Computed values

D022 NbPd3 was studied in PET-OMAD-S (machine-learned potential), where its entropy at 298.15 K equals 136.72 J/(mol K). rhombohedral RbLaO2 (#166) was studied in DFT (PBEsol), where its entropy at 298.15 K equals 126.08 J/(mol K). Within DFT (PBEsol), Al3P2As (P3m1) is found to have an entropy at 298.15 K of 140.76 J/(mol K). RuRh (P-3m1) was studied in DFT (PBEsol), where its entropy at 298.15 K equals 58.00 J/(mol K). Within DFT (PBEsol), trigonal Pb2SnS2Se (#164) is found to have an entropy at 298.15 K of 275.94 J/(mol K). trigonal CdBeSSe (#156) was studied in DFT (PBEsol), where its entropy at 298.15 K equals 124.36 J/(mol K). tetragonal Sc2AlN3 (#139) was studied in DFT (PBEsol), where its entropy at 298.15 K equals 92.76 J/(mol K). tetragonal Sc2GaN3 (#139) was studied in PET-OMAD-S (machine-learned potential), where its entropy at 298.15 K equals 108.06 J/(mol K). Within DFT (PBEsol), tetragonal Ta3NbC4 (#123) is found to have an entropy at 298.15 K of 157.20 J/(mol K). trigonal Hf2TaC3 (#164) was studied in PET-OMAD-S (machine-learned potential), where its entropy at 298.15 K equals 121.26 J/(mol K). Within DFT (PBEsol), rhombohedral InBNAs (#160) is found to have an entropy at 298.15 K of 79.88 J/(mol K). Within DFT (PBEsol), Al3Ag (P4/mmm) is found to have an entropy at 298.15 K of 127.00 J/(mol K).